compound, space group, functional, result
CaLa2Ga2, P4/mbm, DFT-r2SCAN, mean Bader effective charge QB of La 1.16 e; mean Bader effective charge QB of Ga -1.65 e
ZrV2O7, Pa-3, DFT-r2SCAN, mean Bader effective charge QB of Zr 2.78 e; mean Bader effective charge QB of V 2.33 e; mean Bader effective charge QB of O -1.06 e
Au₅CaZn₂, No. 71, DFT-r2SCAN, mean Bader effective charge QB of Ca 1.50 e; mean Bader effective charge QB of Au -0.49 e; mean Bader effective charge QB of Zn 0.48 e
Sc5HfRu6, Immm, DFT-r2SCAN, mean Bader effective charge QB of Sc 1.49 e; mean Bader effective charge QB of Hf 1.46 e; mean Bader effective charge QB of Ru -1.49 e